Calculated properties

Nb2RuAl3 (space group P63/mmc) by MGGAC -> DOS near E$_F$ (about ±0.4 eV) 0.610 states/eV per atom